Calculated properties

(112̄2)-oriented AlGeP surface (P3m1, no. 156) by r²SCAN -> E_surf 1.1 J/m^2
(010)-oriented TaCuAl surface (Amm2, no. 38) by r²SCAN -> E_surf 2.3 J/m^2
(100)-oriented In₃AlSb₄ surface (P4̄3m, no. 215), outermost layer half a layer of In, subsurface 2 Sb by r2SCAN+rVV10 -> E_surf 0.7 J/m^2
(110)-oriented Ti₃Se surface (I4̄, no. 82), film thickness 14.2 Å by SevenNet-l3i5 (machine-learned potential) -> E_surf 1.1 J/m^2
(011̄8)-oriented Ti₅Sn₂N₃ surface (R3̄m, no. 166) by r2SCAN+rVV10 -> E_surf 1.5 J/m^2
AlB2-type MgB2 (P6/mmm), (10-11) surface by r²SCAN -> E_surf 1.9 J/m^2
(311)-oriented ZnAl₃ surface (Pm3̄m, no. 221) by r²SCAN -> E_surf 1.0 J/m^2
(101̄0)-oriented MnFe₂Co₃ surface (P3̄m1, no. 164) by r²SCAN -> E_surf 2.8 J/m^2
(112̄0)-oriented Hf₆InN surface (R3̄, no. 148), film thickness 4.2 Å by optB88-vdW (remark: doubtful: it includes the strain energy of another functional's geometry) -> E_surf 2.0 J/m^2
Ni2Th7N5 (Cmmm), (131) surface, no spin by r²SCAN -> E_surf 1.3 J/m^2
(0001)-oriented hexagonal tungsten disilicide surface, outermost layer WSi₂, subsurface WSi₂ by r²SCAN -> E_surf 2.0 J/m^2
(112̄0)-oriented ZrZnPb surface (P6₃/mmc, no. 194) by r²SCAN -> E_surf 0.6 J/m^2
(112̄0)-oriented Ir₂SnSb surface (P6̄m2, no. 187) by r2SCAN+rVV10 -> E_surf 1.7 J/m^2
(201)-oriented Sc₂Mn₃Ir surface (C2/m, no. 12) by r²SCAN -> E_surf 1.9 J/m^2
(110)-oriented Al₃PAs₂ surface (Cmc2₁, no. 36), film thickness 11.9 Å by HSE06 -> E_surf 0.8 J/m^2
(223̄)-oriented HgCdSeS surface (Cc, no. 9) by r²SCAN -> E_surf 0.3 J/m^2
(100)-oriented L10 manganese aluminum surface by r²SCAN -> E_surf 1.9 J/m^2
(112)-oriented TbNiIrAs₂ surface (P4/nmm, no. 129), spin-unpolarized by r²SCAN -> E_surf 0.9 J/m^2
(100)-oriented CsRbBr₂F₂ surface (I4mm, no. 107), film thickness 6.2 Å by HSEsol+SOC (remark: doubtful: it includes the strain energy of another functional's geometry) -> E_surf 0.3 J/m^2
BaAgIn6 (P4/mmm), (102) surface by r²SCAN -> E_surf 0.6 J/m^2
(100)-oriented KNaSe surface (Pnma, no. 62) by r2SCAN+rVV10 -> E_surf 0.4 J/m^2
(0001)-oriented GeSi₇ surface (R3m, no. 160) by r²SCAN (remark: may be polar) -> E_surf 1.6 J/m^2
Pb2CdSe3 (P-3m1), (10-10) surface, 7.3 Å film by mBEEF (remark: doubtful: it includes the strain energy of another functional's geometry) -> E_surf 0.3 J/m^2
YBiZrO4Se (R3m), (11-20) surface by r2SCAN+rVV10 -> E_surf 0.8 J/m^2